DFT results

formula & space group & method & remark & result \\
\hline
monoclinic Ba$_{3}$Au$_{4}$P$_{2}$ & #12 & r2SCAN+rVV10 & - & elastic constant C$_{46}$ -2.1 GPa \\
aluminum hafnium silicon oxide glass (Al$_{0.61}$Hf$_{0.34}$Si$_{0.05}$O$_{1.695}$) & - & r2SCAN+rVV10 & a learned potential made the glass & gravimetric density 5.732 g/cm^3; Young's modulus 147.793 GPa; cation coordination number (mean) 5.164; mean bond length 1.925 Å; formation energy relative to the pure elements -3.386 eV atom⁻¹ \\
Cs2K2OIBr & I4mm & r²SCAN & - & effective mass of electrons 0.39 m₀ \\
Mg3ZnTe4 & P-43m & r2SCAN+rVV10 and r2SCAN & - & peak center of the strongest Raman line 55 cm^-1; area percentage of the strongest Raman peak 59; Raman scattering efficiency S of the strongest mode 55 ×10⁻⁹ per cm per sr; Raman scattering efficiency integrated over the whole spectrum 95 ×10⁻⁹ per cm per sr; average high-frequency dielectric constant ε$_{∞}$ 5.57 \\